DFT results

formula & symmetry & method & result \\
\hline
SbIr7 & Fm-3m & SevenNet-0 (machine-learned potential) & unit cell volume 491.0 Å³; number of atoms in the cell 32 \\
Zn2Br2ClF & Cmc21 & DFT-HSE06 & unit cell volume 705.6 Å³; number of formula units Z 4 \\